Simulation summary

Within HSEsol, Ta3As (Pm-3n) (remark: doubtful) is found to have a softest optical mode frequency at q = 0 (negative if unstable) of 77.06 cm^-1. Within HSE06, Lu2Ti2O7 (C2/m) (+1.5% uniaxial strain along [001]) is found to have a softest optical mode frequency at q = 0 (negative if unstable) of 103.2 cm^-1. BaRh2P2 (I4/mmm) was studied in LDA, where its softest optical mode frequency at q = 0 (negative if unstable) equals 85.29 cm^-1. Within r2SCAN, GaIn4P2As3 (Imm2, No. 44) is found to have a softest optical mode frequency at q = 0 (negative if unstable) of 46.38 cm^-1.